{"compound": "zinc-blende GaSb", "space_group": "F-43m", "method": "PBEsol", "volume of the unit cell (Z = 4) [Å³]": 227.5, "volume per atom [Å³]": 28.44}
{"compound": "cubic Rh2CoIn", "space_group": "Fm-3m, cubic", "method": "r2SCAN", "unit-cell volume [Å³]": 234.6, "number of formula units Z": 4}
{"compound": "PbTe2O7", "space_group": "P212121", "method": "r²SCAN+U", "unit cell volume [Å³]": 608.0, "number of atoms in the cell": 40}
{"compound": "monoclinic Sr2MgAlIn2", "space_group": "Cm, monoclinic", "method": "HSE06", "unit-cell volume [Å³]": 348.6, "number of formula units Z": 2}
{"compound": "FeOF", "space_group": "Pnma", "method": "r²SCAN+U", "volume of the conventional unit cell [Å³]": 144.4, "number of atoms in the cell": 12}
{"compound": "trigonal ordered WS0.5Se1.5", "space_group": "P3m1, trigonal", "method": "GFN1-xTB (tight binding)", "unit cell volume (6 atoms) [Å³]": 109.9}
{"compound": "monoclinic Ta2VCN2", "space_group": "Cm, monoclinic", "method": "SG4", "cell volume V (12 atoms) [Å³]": 121.8, "volume per atom [Å³]": 10.15}
{"compound": "SrAuCuSi2", "space_group": "I-4m2", "method": "MS0", "conventional cell volume [Å³]": 183.2, "number of formula units Z": 2}
{"compound": "monoclinic ZnCoSi2O6", "space_group": "C2/c, monoclinic", "method": "r²SCAN+U", "unit cell volume (40 atoms) [Å³]": 441.2}
{"compound": "AgNiF4", "space_group": "I41md", "method": "r2SCAN", "volume of the conventional unit cell (Z = 4) [Å³]": 302.9}
{"compound": "orthorhombic AlB5As6", "space_group": "Amm2, orthorhombic", "method": "GFN1-xTB (tight binding)", "unit cell volume (24 atoms) [Å³]": 418.3}
{"compound": "trigonal SrSnSO6", "space_group": "P312, trigonal", "method": "BEEF-vdW", "unit-cell volume [Å³]": 120.3, "number of atoms in the cell": 9, "volume per atom [Å³]": 13.37}